Simulation summary

According to r2SCAN meta-GGA, NiMn3Cr8S16 in R3m has an effective density of states in the valence band at 300 K of 1.9e+20 per cm³, a ΔE to next VB (same spin) of 0.21 eV and an energy offset to the valence-band maximum of the other spin channel of 0.43 eV.
At the r2SCAN+rVV10 level, CsMgPO4·6H2O in P63mc shows an effective density of states in the valence band at 300 K of 1.7e+21 per cm³ and an E(VB) − E(VB−1) of 0.00 eV.